Sc-Au-Zn compound ScAuZn$_{3}$ (space group #44) by DFT-r2SCAN → volume of the unit cell 164.9 Å³, number of formula units Z 2
BiTaO4 (space group P-4m2) by DFT-PBE → volume of the unit cell (Z = 1) 76.60 Å³
niobium silver silicide NbAgSi$_{2}$ (space group #129) by DFT-PBEsol → volume of the unit cell (Z = 2) 121.9 Å³
Cs2RbAlCl6 (space group Fm-3m) by PET-OMAD-S (machine-learned potential) → volume of the unit cell (40 atoms) 1241 Å³
Rh2NbIn (space group P4/mmm) by DFT-r2SCAN → volume of the unit cell (Z = 1) 64.36 Å³
Bi$_{2}$Sb$_{2}$Se$_{3}$Sn$_{2}$Te$_{2}$ (space group #166) by DFT-PBE → volume of the unit cell (hexagonal axes) 1036 Å³, number of formula units Z 3
lead yttrium telluride PbY$_{2}$Te$_{4}$ (space group #62) by r2SCAN+rVV10 → volume of the unit cell (28 atoms) 959.0 Å³
WCrN (space group P4/nmm) by SCAN → volume of the unit cell 62.85 Å³, number of formula units Z 2, volume per atom 10.47 Å³
Ni-Au-Sn compound NiAuSn$_{2}$ (space group #59) by DFT-PBEsol → volume of the unit cell (8 atoms) 156.8 Å³
sodium lithium chloride Na$_{3}$LiCl$_{4}$ (space group #221) by DFT-r2SCAN → volume of the unit cell 165.1 Å³, number of formula units Z 1, volume per atom 20.64 Å³
magnesium titanium vanadium oxide MgTiVO$_{4}$ (space group #8) by MACE-MPA-0 (machine-learned potential) (remark: not the ground state) → volume of the unit cell (Z = 2) 151.6 Å³
Ga2PAs (space group R3m) by PET-OMat-S (machine-learned potential) → volume of the unit cell (hexagonal axes) 535.2 Å³, number of formula units Z 6